Computed values

Ca<sub>5</sub>AuGa<sub>4</sub> (space group P4/mmm)
functional: DFT-r2SCAN
bulk modulus: 45 GPa

KNa<sub>2</sub>FeO<sub>3</sub> (space group Pnma)
functional: r²SCAN+U
bulk modulus: 61 GPa

Y2ZrZn6 (space group P6/mmm)
functional: DFT-r2SCAN
bulk modulus: 85 GPa

Zr<sub>2</sub>Ni<sub>6</sub>Zn (space group C2/m)
functional: DFT-r2SCAN
bulk modulus: 183 GPa

Pd<sub>5</sub>Cd (space group C2/m)
functional: DFT-r2SCAN
bulk modulus: 164 GPa

SmSnO (space group P4/nmm)
functional: MACE-MPA-0 (machine-learned potential)
bulk modulus: 62 GPa

Mo<sub>2</sub>CrTaN<sub>4</sub> (space group P-3m1), on the lattice of Mo2CrRuN4
functional: MACE-MPA-0 (machine-learned potential)
bulk modulus: 501 GPa

Ni<sub>8</sub>N (space group Fm-3m)
functional: MACE-MPA-0 (machine-learned potential)
bulk modulus: 222 GPa

Ba<sub>2</sub>PdCuAl<sub>6</sub> (space group R-3m)
functional: DFT-r2SCAN
bulk modulus: 63 GPa

double perovskite Ca<sub>2</sub>InSbO<sub>6</sub>
functional: DFT-r2SCAN
bulk modulus: 158 GPa

BaCa<sub>2</sub>(AsO<sub>4</sub>)<sub>2</sub> (space group R-3)
functional: DFT-r2SCAN
bulk modulus: 88 GPa

Sc4IrAg3 (space group R-3m)
functional: DFT-r2SCAN
bulk modulus: 105 GPa